Computed values

Within r2SCAN+rVV10, CsSrAsBr6 (space group P312) is found to have an electron band mass of 1.80 m₀.